- Ca2HfZrAs4 in P2/m: r2SCAN energy above the convex hull 1 meV/atom, energy of cohesion 4.84 eV atom⁻¹, density of states at the Fermi energy 0.12 per eV per atom, unrenormalised electronic heat capacity coefficient 2.16 mJ/(mol K²), mass per unit volume 5.88 g/cm3, E_form (SOC) -1.382 eV atom⁻¹
- Y8AuAs3Te4 in R-3m: r2SCAN+rVV10 energy above the convex hull 38 meV/atom, energy of cohesion 5.23 eV atom⁻¹, density of states at the Fermi energy 0.43 per eV per atom, unrenormalised electronic heat capacity coefficient 16.3 mJ/(mol K²), mass per unit volume 6.33 g/cm3, E_form (SOC) -1.626 eV atom⁻¹
- Y6Ag5Au in Cmmm: r2SCAN energy above the convex hull 1 meV/atom, energy of cohesion 3.97 eV atom⁻¹, density of states at the Fermi energy 0.59 per eV per atom, unrenormalised electronic heat capacity coefficient 16.8 mJ/(mol K²), mass per unit volume 7.43 g/cm3, E_form (SOC) -0.436 eV atom⁻¹
- RuIr in P4/mmm: PBEsol wavenumber of the lowest-lying optical phonon at the Brillouin zone centre (negative if imaginary) 158.5 cm⁻¹, average linear thermal expansion coefficient at room temperature 6.378 10⁻⁶/K, linear thermal expansion coefficient perpendicular to the c axis at room temperature 6.038 10⁻⁶/K, linear thermal expansion coefficient parallel to the c axis at room temperature 7.057 10⁻⁶/K, heat-capacity-weighted average of the mode Grüneisen parameters at room temperature 2.408, heat capacity Cp at room temperature 49.10 J/(mol K)
- Ti5Te6 in C2/m, double counting: fixed, bands: r2scan, kelvin: 600: r2SCAN+DMFT at 600 K with a fixed double counting relative DMFT spectral weight of the magnetic ions at the poorer gap edge (taken as 0 for no gap or a gap set by a wide band) 0.00 %, electronic heat capacity coefficient by DMFT 60 mJ/(mol K²)
- La4Ni3PtSn2 in Cm: PBEsol+DMFT Sommerfeld parameter γ 18.22 mJ/(mol K²)
- Sr2Ag2Al3 in C2/m: r2SCAN energy above the convex hull 44 meV/atom, energy of cohesion 3.13 eV atom⁻¹, density of states at the Fermi energy 0.42 per eV per atom, unrenormalised electronic heat capacity coefficient 7.00 mJ/(mol K²), mass per unit volume 4.65 g/cm3
- Sc2Hf3Al in Cmmm: r2SCAN energy above the convex hull 101 meV/atom, energy of cohesion 5.21 eV atom⁻¹, density of states at the Fermi energy 1.02 per eV per atom, unrenormalised electronic heat capacity coefficient 14.46 mJ/(mol K²), mass per unit volume 8.45 g/cm3, E_form (SOC) -0.090 eV atom⁻¹
- non-crystalline Ge36As20Se25Te19: r2SCAN+rVV10 (remark: a learned potential made the glass) vibrational entropy (300 K) 4.91 k_B per atom, energy of zero-point motion 26.1 meV/atom
- CrZrO4 in P2/c: r2SCAN+U isochoric heat capacity CV at T = 50 K 8.4 J/(mol K), isochoric heat capacity CV at T = 100 K 34.2 J/(mol K), isochoric heat capacity CV at T = 200 K 82.2 J/(mol K), isochoric heat capacity CV at T = 298 K 109.2 J/(mol K), isochoric heat capacity CV at T = 600 K 137.4 J/(mol K), isochoric heat capacity CV at T = 1000 K 144.6 J/(mol K)
- Zr5Bi3S in P63/mcm: r2SCAN energy above the convex hull 8 meV/atom, energy of cohesion 5.02 eV atom⁻¹, density of states at the Fermi energy 0.46 per eV per atom, unrenormalised electronic heat capacity coefficient 9.81 mJ/(mol K²), mass per unit volume 9.30 g/cm3, E_form (SOC) -0.734 eV atom⁻¹
- NbBO4 in I4_1/amd: r2SCAN, quasi-harmonic to first order, at constant pressure, with the electrons' part, if any r2SCAN-calculated heat capacity Cp at room temperature 90.0 J/(mol K)
- Ni4Au3 (001) surface in I4/mmm, film thickness 12.1 Å: PBEsol+DMFT Sommerfeld parameter γ 113.26 mJ/(mol K²)
- TaVPt6 in Cmmm, under biaxial strain of +2.4% in the (001) plane: PBEsol+DMFT Sommerfeld parameter γ 17.120 mJ/(mol K²)
- K2Pd2NpSe4 in C2/m: r2SCAN+rVV10 energy above the convex hull 66 meV/atom, energy of cohesion 4.07 eV atom⁻¹, density of states at the Fermi energy 0.57 per eV per atom, unrenormalised electronic heat capacity coefficient 12.06 mJ/(mol K²), mass per unit volume 6.17 g/cm3, E_form (SOC) -1.123 eV atom⁻¹
- Pd5Al3 phase: r2SCAN volume change on formation from the elements -6.60 %, formation enthalpy -664.8 kJ/mol, reaction energy for formation from competing phases 0.232 kJ/mol, Young's modulus 148 GPa, bulk modulus 174 GPa, shear modulus of elasticity 55 GPa
- Zr5TaRu6 in Immm: r2SCAN energy above the convex hull 12 meV/atom, energy of cohesion 6.84 eV atom⁻¹, density of states at the Fermi energy 0.40 per eV per atom, unrenormalised electronic heat capacity coefficient 11.3 mJ/(mol K²), mass per unit volume 10.12 g/cm3, E_form (SOC) -0.661 eV atom⁻¹
- Ta2W3Nb2 in R-3m: PBEsol+DMFT Sommerfeld parameter γ 13.797 mJ/(mol K²)
- ScHfZr4Si4 in P4/m: r2SCAN energy above the convex hull 9 meV/atom, energy of cohesion 6.08 eV atom⁻¹, density of states at the Fermi energy 0.61 per eV per atom, unrenormalised electronic heat capacity coefficient 14.3 mJ/(mol K²), mass per unit volume 6.24 g/cm3, E_form (SOC) -0.895 eV atom⁻¹
- TaFeNi2 in P4/mmm: PBEsol+DMFT Sommerfeld parameter γ 25.592 mJ/(mol K²)
- Sr2PdZn3 in Pmm2: r2SCAN energy above the convex hull 10 meV/atom, energy of cohesion 2.42 eV atom⁻¹, density of states at the Fermi energy 0.56 per eV per atom, unrenormalised electronic heat capacity coefficient 7.92 mJ/(mol K²), mass per unit volume 5.37 g/cm3
- Sc2US4 in Cmcm: r2SCAN energy above the convex hull 18 meV/atom, energy of cohesion 5.72 eV atom⁻¹, density of states at the Fermi energy 0.31 per eV per atom, unrenormalised electronic heat capacity coefficient 5.18 mJ/(mol K²), mass per unit volume 5.23 g/cm3, E_form (SOC) -2.086 eV atom⁻¹
- K3MnSc3Te8 in R-3m: r2SCAN+rVV10 energy above the convex hull 52 meV/atom, energy of cohesion 3.81 eV atom⁻¹, density of states at the Fermi energy 0.23 per eV per atom, unrenormalised electronic heat capacity coefficient 8.2 mJ/(mol K²), mass per unit volume 4.46 g/cm3, E_form (SOC) -1.214 eV atom⁻¹
- TiAlSb in P4/nmm: PBEsol+DMFT Sommerfeld parameter γ 7.665 mJ/(mol K²)